Computed values

antiferroelectric orthorhombic PbHfO3 / r²SCAN shifted to the HSE06 gap / refractive index at long wavelengths: 2.31 / electronic permittivity: 5.32 / refractive index at 589 nm: 2.38 / birefringence at long wavelengths: 0.024 / birefringence at 589 nm: 0.028 / Abbe number: 23
In4P3As (P-4m2), neutral V_P (site 1 of 2), 32-atom supercell / r2SCAN / mean outward shift of the defect site's first shell of neighbours: -0.205 Å / largest shift of a host atom: 0.261 Å
FeRh5Al6 (Immm) / r2SCAN / states at the Fermi level: 0.18 per eV per atom
Pb2CeMnO6 (C2/m) / r²SCAN+U / mean Bader basin volume (Pb): 20.2 Å³ / mean Bader basin volume (Ce): 15.0 Å³ / mean Bader basin volume (Mn): 6.7 Å³ / mean Bader basin volume (O): 12.5 Å³
NbMo3 (Fm-3m) / PET-OMat-S (machine-learned potential) / lowest optical phonon at the zone centre (negative if imaginary): 209.0 cm⁻¹
Ta6Au2C3 (P-3m1) / r2SCAN / volume: 14.5 Å³ per atom
Mg0.5Zn0.5V2O6 (C2/m), random alloy / HSE06 / gaps to the conduction edge at other points (zone-boundary point k = (0.5, 0.5, 0)): 4.00 eV / gaps to the conduction edge at other points (near k = (0.47, 0.36, 0.34)): 4.01 eV / gaps to the conduction edge at other points (zone-boundary point k = (0, 0, 0.5)): 4.10 eV / gaps to the conduction edge at other points (near k = (0.83, 0, −0.24)): 4.32 eV
CaAgP(0001) (P-62m)/Cu2ZnSiS4(010) (Pmn21) stack / r²SCAN+rVV10 / work of separation: 0.64 J/m² / shortest distance across: 2.22 Å / interface dipole: -0.63 eV
amorphous Hf67Al33 oxynitride with 14% N / r²SCAN+rVV10 (remark: a learned potential made the glass) / harmonic heat capacity (100 K): 0.123 J/(g K) / harmonic heat capacity (150 K): 0.188 J/(g K) / harmonic heat capacity (200 K): 0.241 J/(g K) / harmonic heat capacity (250 K): 0.283 J/(g K) / harmonic heat capacity (300 K): 0.315 J/(g K) / harmonic heat capacity (400 K): 0.357 J/(g K)
Nb2O5(111) with a Mo(110) overlayer / r²SCAN+rVV10 / spacing: 1.34 Å
La2Si2O7(011) (P21/c) with a Bi2MoO6(100) (Pca21) overlayer / r²SCAN+rVV10 with HSE06 band edges / valence offset (film less substrate): 0.21 eV / conduction offset (film less substrate): -3.69 eV
In2Ga5PSb6 (R3m), at 1 gigapascals / r2SCAN / change in volume: -1.824 %
YCuO3 (P63cm) / r2SCAN (remark: has imaginary modes; without LO-TO splitting) / top optical phonon: 750 cm⁻¹
In2GaAsBi2 (Imm2), fixed In2GaAsSb2 cell / TASK / theoretical band gap: 0.00 eV
In4GaAsSb4 (Imm2), at 1.5 gigapascals / PBEsol / lowest optical phonon at the zone centre (negative if imaginary): 28.91 cm⁻¹
Na2HOCl (P21/m) / HSE06+BSE / binding energy of the lowest direct exciton: 1.062 eV / energy of the lowest bright exciton: 4.595 eV / refractive index at 589 nm with excitons: 1.659